## YInS3 (space group P2_1/m), absolute temperature 300 K
r2SCAN+rVV10 results
median velocity of phonons carrying heat along the worst-conducting direction: 1.3 km s⁻¹
τ_median of heat carriers along the axis of smallest κ: 19 ps

## Li2YNpF8 (space group I-4)
r2SCAN+U results
4d orbital population per Y atom (occupied states): 0.9
mean energy of the filled yttrium 4d states measured from the valence band edge: -6.68 eV
6d orbital population per Np atom (occupied states): 0.9
mean energy of the filled neptunium 6d states measured from the valence band edge: -6.65 eV
5f orbital population per Np atom (occupied states): 4.2
mean energy of the filled neptunium 5f states measured from the valence band edge: -0.12 eV

## Mg3HgS4 (space group Cmmm)
DFT (r2SCAN) results
lattice parameter along the a axis: 7.491 Å
lattice constant b: 10.61 Å
c: 3.748 Å
calculated density: 4.479 g/cm3
mean distance to the closest neighbouring atom: 2.616 Å

## Pu2IBr3 (space group C2/m)
r2SCAN+rVV10 results
magnetization M: 0.0 μB/atom

## C10H8N2O4 (space group P2_1)
hybrid DFT (HSE06) results
theoretical Eg^dir: 3.68 eV
theoretical Eg (with SOC): 3.66 eV

## K2MgBeAs2 (space group Ibam)
DFT (r2SCAN) results
enthalpy of formation: -0.6 eV atom⁻¹

## CsAuPaS3 (space group Cmcm)
r2SCAN+rVV10 results
energy above the ground-state hull: 114 meV atom⁻¹
cohesive energy (E_coh): 4.87 eV atom⁻¹
calculated density: 6.61 g/cm3
ΔEf with SOC: -1.417 eV atom⁻¹

## YAuZn3 (space group Cmcm)
DFT (r2SCAN) results
real relative permittivity (n² − k²) at 633 nm: -13
absorptive part ε2 of the complex permittivity for 633 nm light: 8.4

## Cs2RbNpF8 (space group I-4m2)
r2SCAN+U results
theoretical Eg^dir: 1.63 eV
theoretical Eg (with SOC): 1.43 eV

## SrMg14VO16 (space group Pmmm)
DFT (r2SCAN) results
MFA critical temperature Tc: 146 K
ΘCW: -145 K
bandwidth of the spin-wave dispersion: 26 meV
highest magnon speed: 17 km s⁻¹

## LaGaO3/Na0.5Ag0.5Ta0.75Nb0.25O3 on SrTiO3(001)
a dielectric-dependent hybrid with spin–orbit coupling results
remark: this method failed a lab check: barrier for electrons
electron barrier from the first layer into the second layer: -2.039 eV

## Fr2TaSCl5 (space group I4mm)
r2SCAN+rVV10 results
splitting of the top two valence bands: 0.00 eV

## Li2CdGeBr6 (space group R3)
r2SCAN+rVV10 results
mean Li Bader volume: 3.9 Å³
mean Cd Bader volume: 17.2 Å³
mean Ge Bader volume: 17.7 Å³
mean Br Bader volume: 35.5 Å³

## titanium aluminum oxide glass (Ti0.51Al0.49O1.755)
r2SCAN+rVV10 results
remark: a learned potential made the glass
mass density (ρ): 3.67 g/cm3

## TaNi14Cu (space group P4/mmm)
DFT (r2SCAN) results
theoretical bandgap energy: 0.0 eV

## Cs4As2O5 (space group Cm)
r2SCAN+rVV10 shifted to the HSE06 gap results
refractive index in the long-wavelength limit: 1.79
optical dielectric constant: 3.21
refractive index n (λ = 589 nm): 1.83
double refraction at long wavelengths: 0.067
birefringence at 589 nm: 0.085
Abbe coefficient: 25

## Ca3Ag2Zn2P4 (space group P-3m1)
hybrid DFT (HSE06) results
theoretical Eg^dir: 0.09 eV

## Ca6IrTe2 (space group P-62m), 193Ir Mössbauer spectroscopy
r2SCAN+rVV10 results
iridium isomer shift referenced to metallic iridium: 1.36 mm/s

## RbKCd2P2 (space group P-3m1)
r2SCAN+rVV10 results
enthalpy of formation: -0.5 eV atom⁻¹

## hexagonal WSe2(0001) contacted by hexagonal YGa2(0001)
r2SCAN+rVV10 with HSE06 band edges results
remark: this method failed a lab check: a barrier's change between two metals on one substrate
Ec − EF at the interface: 0.56 eV
EF − Ev at the interface: 0.86 eV

## Ca2NiO4 (space group I4/mmm)
r2SCAN+U results
mean Ca Bader volume: 11.5 Å³
mean Ni Bader volume: 6.5 Å³
mean O Bader volume: 12.7 Å³

## Ba2BePuS5 (space group Cmc21)
r2SCAN+rVV10 results
effective density of states in the valence band at 300 K: 8e+19 per cm³
E(VB) − E(VB−1) in the spin channel of the valence-band maximum: 0.00 eV
E_VBM − E_VBM(opposite spin): 0.37 eV

## YTiSi (space group P4/nmm)
DFT (r2SCAN) results
volume per atom: 21 Å3/atom

## GST124 (space group R3m), Ni substituting for Ge (Ni(Ge)), at the defect's most favorable μ limit
r2SCAN+rVV10 with HSE06 band edges results
E_f(q = +1, EF = E_VBM): 1.30 eV
E_f(q = 0, EF = E_VBM): 1.08 eV
E_f(q = -1, EF = E_VBM): 1.18 eV
E_f(q = -2, EF = E_VBM): 1.28 eV

## NaLiUBr6 (space group P-31c)
r2SCAN+U results
mean Na Bader volume: 10.2 Å³
mean Li Bader volume: 4.0 Å³
mean U Bader volume: 20.2 Å³
mean Br Bader volume: 40.9 Å³

## CrTiN (space group P4/nmm)
DFT (r2SCAN) results
EFG Vzz (Cr): -2.83 ×10²¹ V/m²
quadrupole asymmetry parameter for chromium: 0.00
magnitude of e²qQ/h at the Cr site: 10.3 MHz
position of the highest-frequency peak in the chromium NQR spectrum: 5.13 MHz
EFG Vzz (Ti): 0.65 ×10²¹ V/m²
quadrupole asymmetry parameter for titanium: 0.00

## Ba7Al10 (space group R-3m), neutral Al vacancy (V(Al)) (site 2 of 3), 34 atoms/cell
DFT (r2SCAN) results
average outward displacement of the defect's nearest neighbors: -0.096 Å
largest displacement of a host atom: 0.191 Å

## La2GaAlO6 (space group C2/m), electrons in the conduction band
HSE06 with spin–orbit coupling results
S (300 K, doping 1e+18 cm⁻³): -424 μV/K
S (300 K, doping 1e+19 cm⁻³): -231 μV/K
S (300 K, doping 1e+20 cm⁻³): -74 μV/K

## Rb2Al2Si3O10 (space group Fdd2), absolute temperature 300 K
DFT (r2SCAN) results
a-axis κph within one 100 nm crystallite: 0.74 W/(m·K)
grain-interior phonon thermal conductivity parallel to b at 100 nm grain size: 0.93 W/(m·K)
κL along c in a single 100 nm grain: 1.8 W/(m·K)

## MnRhCl6 (space group C2), two-dimensional structure, 1-layer-thick film
hybrid DFT (HSE06) results
E_vac − E_VBM: 7.7 eV

## La4GeSb2 (space group I-42d)
r2SCAN+rVV10 results
enthalpy of formation: -1.2 eV atom⁻¹

## Ca2PbZrO6 (space group R3)
DFT (r2SCAN) results
Eg (r2SCAN, no SOC): 3.00 eV